Compound  Symmetry  Method  Result
K1 O6 Os2  Fd$\bar{3}$m  r2SCAN  conventional cell volume (Z = 8) 1027 Å³
Mg2Ge2PSb2As  C2  PET-OMat-S (machine-learned potential)  unit cell volume 446.3 Å³; number of atoms in the cell 16; volume per atom 27.89 Å³
B2 Nb2 Ru5 Zn1  P4/mbm  r2SCAN  unit cell volume (Z = 2) 254.8 Å³
Cu4 Y1  I4/mmm  r2SCAN  unit cell volume (Z = 2) 152.5 Å³
Ba2 Br3 Hf2 P3  P$\bar{6}$m2  PBE  conventional cell volume 288.8 Å³; number of atoms in the cell 10
tin(II) tetrachloroaluminate (Al$_{2}$SnCl$_{8}$)  C2/c  r2SCAN+rVV10  volume of the conventional unit cell 1217 Å³; number of formula units Z 4; volume per atom 27.67 Å³
Ag2AuSn2  P3m1  HSE06  conventional cell volume 111.2 Å³; number of atoms in the cell 5
C$_{8}$H$_{10}$CdK$_{2}$N$_{2}$  C2/c  r2SCAN+rVV10  unit cell volume 1236 Å³; number of formula units Z 4
Cu2 Nb1 Si4 Y1  P4mm  optB88-vdW  cell volume V (8 atoms) 130.1 Å³
Co1 F6 Ir1  P3  PET-OMat-S (machine-learned potential)  unit cell volume (Z = 3) 313.6 Å³
Ge2 Mg1 Se4 Sn1  Cmmm  r2SCAN  volume of the unit cell (16 atoms) 371.3 Å³; volume per atom 23.20 Å³
lanthanum copper oxysulfide (LaCuOS)  P4/nmm  MACE-MPA-0 (machine-learned potential)  unit cell volume 136.7 Å³; number of formula units Z 2
europium hexaboride (EuB$_{6}$)  Pm$\bar{3}$m  PBE+D3  unit-cell volume 70.00 Å³; number of atoms in the cell 7
thallium metaniobate (TlNbO$_{3}$)  P4mm  vdW-DF-cx  volume of the conventional unit cell 68.75 Å³; number of formula units Z 1
potassium tantalum oxide (KTaO$_{3}$)  Pm$\bar{3}$m  vdW-DF2  volume of the unit cell 67.52 Å³; number of formula units Z 1; volume per atom 13.50 Å³
Br1 Cl1 Fr2 K2 O1  I4mm  rSCAN  volume of the conventional unit cell 498.0 Å³; number of formula units Z 2